DFT results

Calculations on FrEuF3 in Pm-3m with r²SCAN yield a CIELAB lightness L* of 37, an a* value of -5, a b* of 22 and a C*_ab of 22.
Calculations on YScMgAg in F-43m with r²SCAN yield a CIELAB lightness L* of 69, an a* value of 6, a b* of -6 and a C*_ab of 8.